{"formula": "Rb3PaS4", "sg": "Cmmm", "xc": "r2SCAN+rVV10", "average Bader charge of Rb [e]": 0.80, "average Bader charge of Pa [e]": 2.35, "average Bader charge of S [e]": -1.19}
{"formula": "La4Ni2Pd5", "sg": "P2/m", "xc": "DFT-r2SCAN", "average Bader charge of La [e]": 1.47, "average Bader charge of Ni [e]": -0.69, "average Bader charge of Pd [e]": -0.90}